SevenNet-0+D3(BJ) (machine-learned potential) run on CdMg2O3 (P-3m1, #164) finished: unit cell volume = 63.92 Å³, number of atoms in the cell = 6
PBEsol run on AgSO3 (P21/m, #11) finished: unit cell volume (Z = 4) = 246.4 Å³, volume per atom = 12.32 Å³
rigid-ion Morse (force field) run on ZrGe2SiO8 (C2/m, #12) finished: unit-cell volume (Z = 2) = 238.1 Å³
r2SCAN run on InAu5 (P2/m, #10) finished: unit cell volume = 108.6 Å³, number of formula units Z = 1
PBEsol run on Pb5Sb2OTe (P4/mmm, #123) finished: cell volume = 264.6 Å³, number of atoms in the cell = 9
PBEsol run on AuCsF5 (C2/m, #12) finished: cell volume V = 260.7 Å³, number of atoms in the cell = 14
r²SCAN+U run on Fe2TeO6 (Pbcn, #60) finished: volume of the conventional unit cell (Z = 4) = 382.7 Å³
PBEsol run on θ-TaN finished: unit cell volume = 21.26 Å³, number of atoms in the cell = 2